Calculated properties

Calculations on Ta$_{3}$CP (space group P6$_{3}$mc) with DFT-r2SCAN yield a density of 13.38 g/cm³, an energy above competing phases of 115 meV/atom, a cohesive energy of 7.69 eV/atom and a states at Fermi level of 0.11 per eV per atom. Calculations on ZrFeRh$_{2}$ (space group Fm$\bar{3}$m) with DFT-r2SCAN yield a density of 9.50 g/cm³, an energy above competing phases of 133 meV/atom, a cohesive energy of 5.81 eV/atom and a states at Fermi level of 1.01 per eV per atom.